{"formula": "ZrFe4Si2", "sg": "Pnnm", "case": "double counting: fixed, bands: r2scan, kelvin: 600", "xc": "r2SCAN+DMFT at 600 K with a fixed double counting", "minimum of the magnetic-ion character at the VBM and at the CBM (DMFT, 0 if gapless or if the gap is set by a wide band) [%]": 0.00}
{"formula": "Nb4AlC2", "sg": "Cmcm", "xc": "DFT (r2SCAN)", "degree of elongation of the equilibrium particle shape": 1.01, "particle flatness (Wulff model)": 1.06, "relative area of the most exposed facet family in the Wulff construction [%]": 41, "weighted surface energy γ̄ (Wulff shape) [J/m²]": 2.39, "nanoparticle formation energy (size 5 nm) [eV atom⁻¹]": -0.278, "sphericity of the Wulff shape": 0.92}
{"formula": "V8Ge", "sg": "I4/mmm", "xc": "DFT (PBEsol)", "C33 [GPa]": 274.6, "C44 [GPa]": 54.56, "isotropic Poisson ratio (VRH)": 0.414}
{"formula": "Ta6Nb5Ir", "sg": "Immm", "xc": "DFT (r2SCAN)", "C11 [GPa]": 273, "C12 [GPa]": 153, "C13 [GPa]": 186, "C22 [GPa]": 303, "C23 [GPa]": 157, "C33 [GPa]": 284}
{"formula": "CuHg2BSe4", "sg": "I-4", "case": "hole-type charge carriers", "xc": "r2SCAN+SOC", "remark": "The undoped crystal's own electrons and holes change the coefficient by 10 μV/K or more up to 10¹⁹ per cm³ at 300 K, up to 10²⁰ at 600 K and up to 10²⁰ at 900 K, and the second set's often at heavier doping and lower temperature too. Those values, of which some even have their sign reversed, hang on the gap, and on giving electrons and holes the same relaxation time. r2SCAN usually makes a gap too narrow", "thermopower at 900 K for a doping level of 1e+18 cm⁻³ [μV K⁻¹]": -87, "thermopower at 900 K for a doping level of 1e+19 cm⁻³ [μV K⁻¹]": -49, "thermopower at 900 K for a doping level of 1e+20 cm⁻³ [μV K⁻¹]": 219, "thermopower at 900 K for a doping level of 1e+21 cm⁻³ [μV K⁻¹]": 170}
{"formula": "NaAcPo2", "sg": "R-3m", "xc": "r2SCAN+rVV10", "root mean square atomic displacement (Na, ∥ c, 298 K) [Å]": 0.168, "rms displacement of Na perpendicular to c at 298 K [Å]": 0.178, "root mean square atomic displacement (Ac, ∥ c, 298 K) [Å]": 0.139, "rms displacement of Ac perpendicular to c at 298 K [Å]": 0.108, "root mean square atomic displacement (Po, ∥ c, 298 K) [Å]": 0.125, "rms displacement of Po perpendicular to c at 298 K [Å]": 0.120}
{"formula": "MgTi6S12", "sg": "C2/m", "xc": "DFT (r2SCAN)", "real part of the dielectric constant at a wavelength of 633 nm": 6.8, "imaginary part of the relative permittivity at 633 nm": 11}
{"formula": "Li3AlN2 (lithium aluminum nitride)", "sg": "Ia-3", "case": "Li vacancy, optimal growth conditions for forming the defect", "xc": "r2SCAN with HSE06 band edges", "remark": "further charges may be stable", "formation energy (E_F = E_g/2) [eV]": 0.88}